We ran GFN1-xTB (tight binding) on GeSi4 (R3m) and found that its conventional cell volume (hexagonal axes, 30 atoms) is 672.4 Å³ and its volume per atom is 22.41 Å³. When the Ag-Zn-Ga compound Ag6ZnGa (P-6m2) is calculated with GGA-PBEsol, the conventional cell volume (8 atoms) is 128.9 Å³. When Ba4O12SbSn3 (Im-3m) is calculated with GGA-PBEsol, the conventional cell volume (40 atoms) is 572.8 Å³. When K2Be3O3S (P321) is calculated with r2SCAN+rVV10, the conventional cell volume is 166.9 Å³ and the number of atoms in the cell is 9. We ran LAK on body-centered cubic niobium metal and found that its conventional cell volume (2 atoms) is 37.98 Å³. When Ti2HfCN2 (Imm2) is calculated with GGA-PBE, the conventional cell volume is 128.3 Å³, the number of atoms in the cell is 12 and the volume per atom is 10.69 Å³. When Al3As4GaMg4O4 (P1) is calculated with HSE, the conventional cell volume (16 atoms) is 266.7 Å³. When C2N2Nb3V (R3m) is calculated with GGA-PBEsol, the conventional cell volume (hexagonal axes, 24 atoms) is 245.6 Å³ and the volume per atom is 10.23 Å³. When zinc germanium nitride (R3m) is calculated with DFT-LDA, the conventional cell volume (hexagonal axes, 12 atoms) is 136.2 Å³. We ran PET-OMat-S (machine-learned potential) on GePt2Si (Pmn21) and found that its conventional cell volume is 128.5 Å³ and its number of formula units Z is 2. We ran GGA-PBE on hafnium ruthenium bismuth phosphide (Hf3Ru3BiP2) (P-6) and found that its conventional cell volume is 152.5 Å³ and its number of formula units Z is 1. We ran PET-OMAD-S (machine-learned potential) on calcite-type scandium borate and found that its conventional cell volume (hexagonal axes) is 298.3 Å³ and its number of formula units Z is 6. We ran r²SCAN on HfFeGe (P4/nmm) and found that its conventional cell volume (Z = 2) is 93.95 Å³. When nickel cobalt scandium fluoride (NiCoScF7) (Pna21) is calculated with r2SCAN+U, the conventional cell volume (Z = 4) is 445.6 Å³. When sodium aluminum hydride (Na3Al2H9) (P63/m) is calculated with r2SCAN+rVV10, the conventional cell volume (Z = 2) is 411.9 Å³. We ran rev-vdW-DF2 on La2W4Pb3SiC2 (I4mm) and found that its conventional cell volume is 481.1 Å³ and its number of formula units Z is 2.